[r2SCAN meta-GGA] MnPuO₄(OH)₂ (space group Cm): cell volume per atom = 10.8 Å³ per atom
[r²SCAN with HSE06 band edges] Zr5Ti7O24 (space group Pc), Cl on O's site, site 2a at 0.28 0.18 0.07, in the growth that favours it most (remark: further charges may be stable): defect formation enthalpy with the Fermi energy at midgap = 1.01 eV
[r2SCAN meta-GGA] Mg₄Rh₂Bi₅ (space group P2/m): D(E_F) with spin-orbit interaction = 0.37 per eV per atom
[r2SCAN meta-GGA] AgAs2O6 (space group C2/m) (remark: has imaginary modes): most negative phonon frequency = -80 1/cm
[r²SCAN+rVV10] Ca₈Mn₁₅GeSb₁₆ (space group Cm): theoretical band gap E_g = 0.27 eV
[r2SCAN meta-GGA] Zn₃In₂Ga₄ (space group Fmmm): Ga quadrupolar coupling magnitude = 17.3 MHz, highest zero-field quadrupole resonance frequency of the Ga nuclei = 9.32 MHz
[HSE06 hybrid DFT] TiTaFePt (space group F-43m) (remark: doubtful): near-Fermi-level density of states (DOS, window half-width ≈ 0.2 eV) = 0.690 states/eV per atom, spin polarisation of the electronic states near the Fermi level = -29.17 %, highest spin magnetic moment among all atomic sites = 2.643 Bohr magnetons
[r²SCAN (on a learned potential's structures, which DFT didn't relax again where its forces were small, with any size correction from that potential's own relaxations)] LiNbO3-type ZnTiO₃ (space group R3c), ion: H, by: interstitial, directions: 3: 3D percolation barrier for interstitial H migration = 0.66 eV
[DFT-LDA] Ti₂Ni₂AlBi(110) surface (space group I-42d), slab thickness = 10.3 Å: theoretical band gap E_g = 0.00 eV
[r²SCAN+rVV10 with HSE06 band edges] P2TeS6 (space group R3), As on S's site, site 9b at 0 0.68 0.14, in the growth that favours it most: defect formation enthalpy with the Fermi energy at midgap = 1.47 eV
[r2SCAN meta-GGA] BaC2O4 (space group P-1): shear modulus G = 14.4 GPa, modulus of elasticity = 38.3 GPa, ν = 0.33, volumetric mass density = 3.72 g/cm^3, bulk modulus (K) = 20.4 GPa, universal elastic anisotropy index = 8.5
[r²SCAN+rVV10] Sr₂SiSe₄ (space group Pnma): electron effective mass for density of states calculations = 1.8 m_0, 300 K effective density of conduction-band states N_C = 6.3e+19 per cm³, CB1–CB2 separation = 0.00 eV, m_h* = 1.5 m_0, density-of-states mass m_d* for holes = 2.5 m_0, effective density of states in the valence band at room temperature = 9.8e+19 per cm³